Simulation summary

r2SCAN run on PSc2Te (space group P6_3/mmc) finished: unit cell volume = 174.4 Å³, number of atoms in the cell = 8